Computed values

When orthorhombic ZrCrGe (space group Pnma) is calculated with r2SCAN, the average atomic basin volume of zirconium from Bader analysis is 15.4 Å³, the average atomic basin volume of chromium from Bader analysis is 14.2 Å³ and the average atomic basin volume of germanium from Bader analysis is 22.1 Å³.
When tetragonal ScNiRu2C (space group P4/mmm) is calculated with r2SCAN, the average atomic basin volume of scandium from Bader analysis is 9.8 Å³, the average atomic basin volume of nickel from Bader analysis is 11.9 Å³, the average atomic basin volume of ruthenium from Bader analysis is 16.8 Å³ and the average atomic basin volume of carbon from Bader analysis is 7.9 Å³.
When VNiAs (space group Pnma) is calculated with r2SCAN, the average atomic basin volume of vanadium from Bader analysis is 10.7 Å³, the average atomic basin volume of nickel from Bader analysis is 11.8 Å³ and the average atomic basin volume of arsenic from Bader analysis is 17.3 Å³.
We ran r2SCAN on monoclinic Sc3In7 (space group C2/m) and found that its average atomic basin volume of scandium from Bader analysis is 13.4 Å³ and its average atomic basin volume of indium from Bader analysis is 26.7 Å³.
When triclinic C9H17Cl4N3O5Pt (space group P-1) is calculated with r²SCAN+rVV10, the average atomic basin volume of nitrogen from Bader analysis is 10.3 Å³, the average atomic basin volume of hydrogen from Bader analysis is 4.3 Å³, the average atomic basin volume of platinum from Bader analysis is 13.9 Å³, the average atomic basin volume of carbon from Bader analysis is 9.4 Å³, the average atomic basin volume of oxygen from Bader analysis is 16.5 Å³ and the average atomic basin volume of chlorine from Bader analysis is 29.7 Å³.
We ran r2SCAN on AuInSn2 (space group Cmcm) and found that its average atomic basin volume of gold from Bader analysis is 25.6 Å³, its average atomic basin volume of indium from Bader analysis is 25.4 Å³ and its average atomic basin volume of tin from Bader analysis is 25.1 Å³.
When InTe5 (space group Cm) is calculated with r²SCAN+rVV10, the average atomic basin volume of indium from Bader analysis is 21.1 Å³ and the average atomic basin volume of tellurium from Bader analysis is 33.3 Å³.
When monoclinic C2H5N3OS (space group P21/c) is calculated with r²SCAN+rVV10, the average atomic basin volume of carbon from Bader analysis is 6.8 Å³, the average atomic basin volume of hydrogen from Bader analysis is 3.4 Å³, the average atomic basin volume of oxygen from Bader analysis is 17.1 Å³, the average atomic basin volume of nitrogen from Bader analysis is 13.6 Å³ and the average atomic basin volume of sulfur from Bader analysis is 32.0 Å³.
We ran r2SCAN on orthorhombic ScTiNi (space group Pnma) and found that its average atomic basin volume of scandium from Bader analysis is 11.9 Å³, its average atomic basin volume of titanium from Bader analysis is 12.7 Å³ and its average atomic basin volume of nickel from Bader analysis is 25.6 Å³.
When CaYPd6 (space group P4/mmm) is calculated with r2SCAN, the average atomic basin volume of calcium from Bader analysis is 11.4 Å³, the average atomic basin volume of yttrium from Bader analysis is 13.1 Å³ and the average atomic basin volume of palladium from Bader analysis is 18.8 Å³.
We ran r2SCAN on La2RhSn3 (space group Cm) and found that its average atomic basin volume of lanthanum from Bader analysis is 24.3 Å³, its average atomic basin volume of rhodium from Bader analysis is 24.8 Å³ and its average atomic basin volume of tin from Bader analysis is 28.6 Å³.
When monoclinic Sc4FePt (space group C2/c) is calculated with r2SCAN, the average atomic basin volume of scandium from Bader analysis is 13.9 Å³, the average atomic basin volume of iron from Bader analysis is 26.6 Å³ and the average atomic basin volume of platinum from Bader analysis is 39.4 Å³.
When orthorhombic CaCuAs2 (space group Pnma) is calculated with r2SCAN, the average atomic basin volume of calcium from Bader analysis is 13.7 Å³, the average atomic basin volume of copper from Bader analysis is 13.3 Å³ and the average atomic basin volume of arsenic from Bader analysis is 26.3 Å³.
We ran r²SCAN+rVV10 on orthorhombic YZnInSe3 (space group Cmcm) and found that its average atomic basin volume of yttrium from Bader analysis is 14.9 Å³, its average atomic basin volume of zinc from Bader analysis is 13.8 Å³, its average atomic basin volume of indium from Bader analysis is 28.4 Å³ and its average atomic basin volume of selenium from Bader analysis is 33.2 Å³.
We ran r²SCAN+rVV10 on monoclinic RbK3Na2I6 (space group C2/m) and found that its average atomic basin volume of rubidium from Bader analysis is 28.3 Å³, its average atomic basin volume of potassium from Bader analysis is 22.9 Å³, its average atomic basin volume of sodium from Bader analysis is 11.1 Å³ and its average atomic basin volume of iodine from Bader analysis is 61.1 Å³.
When alpha-Zr2O(PO4)2 is calculated with r2SCAN, the average atomic basin volume of zirconium from Bader analysis is 10.2 Å³, the average atomic basin volume of phosphorus from Bader analysis is 2.8 Å³ and the average atomic basin volume of oxygen from Bader analysis is 16.1 Å³.
When orthorhombic NH4RbSO4 (space group Pnma) is calculated with r2SCAN, the average atomic basin volume of rubidium from Bader analysis is 25.6 Å³, the average atomic basin volume of nitrogen from Bader analysis is 15.2 Å³, the average atomic basin volume of hydrogen from Bader analysis is 2.5 Å³, the average atomic basin volume of sulfur from Bader analysis is 3.5 Å³ and the average atomic basin volume of oxygen from Bader analysis is 17.2 Å³.
We ran r2SCAN on Pd9Pt2Zn (space group P4/mmm) and found that its average atomic basin volume of palladium from Bader analysis is 14.8 Å³, its average atomic basin volume of platinum from Bader analysis is 16.9 Å³ and its average atomic basin volume of zinc from Bader analysis is 11.1 Å³.
We ran r2SCAN on monoclinic Co4Au2Si7 (space group C2/m) and found that its average atomic basin volume of cobalt from Bader analysis is 12.6 Å³, its average atomic basin volume of gold from Bader analysis is 20.2 Å³ and its average atomic basin volume of silicon from Bader analysis is 12.2 Å³.
We ran r2SCAN on Ba2BiGa11O20 (space group Cm) and found that its average atomic basin volume of barium from Bader analysis is 24.4 Å³, its average atomic basin volume of bismuth from Bader analysis is 20.8 Å³, its average atomic basin volume of gallium from Bader analysis is 8.3 Å³ and its average atomic basin volume of oxygen from Bader analysis is 14.3 Å³.
We ran r2SCAN on tetragonal YPdSn2 (space group P4/nmm) and found that its average atomic basin volume of yttrium from Bader analysis is 16.2 Å³, its average atomic basin volume of palladium from Bader analysis is 20.5 Å³ and its average atomic basin volume of tin from Bader analysis is 27.9 Å³.
When monoclinic AgZnPO4 (space group P21) is calculated with r2SCAN, the average atomic basin volume of silver from Bader analysis is 20.2 Å³, the average atomic basin volume of zinc from Bader analysis is 10.5 Å³, the average atomic basin volume of phosphorus from Bader analysis is 2.8 Å³ and the average atomic basin volume of oxygen from Bader analysis is 14.8 Å³.
We ran r2SCAN on rhombohedral CaCu5In (space group R-3m) and found that its average atomic basin volume of calcium from Bader analysis is 13.0 Å³, its average atomic basin volume of copper from Bader analysis is 14.8 Å³ and its average atomic basin volume of indium from Bader analysis is 21.1 Å³.
When tetragonal Ba2Au4Ga3Si (space group P-4m2) is calculated with r2SCAN, the average atomic basin volume of barium from Bader analysis is 25.2 Å³, the average atomic basin volume of gold from Bader analysis is 26.4 Å³, the average atomic basin volume of gallium from Bader analysis is 17.1 Å³ and the average atomic basin volume of silicon from Bader analysis is 18.2 Å³.